r2SCAN+rVV10 run on Si2C3H6Cl4 in P-1 finished: mean Bader charge (Si) = 2.93 e, mean Bader charge (C) = -1.04 e, mean Bader charge (H) = 0.06 e, mean Bader charge (Cl) = -0.78 e
r2SCAN run on MgCo2Al3 in P4/mmm finished: mean Bader charge (Mg) = 1.48 e, mean Bader charge (Co) = -2.29 e, mean Bader charge (Al) = 1.03 e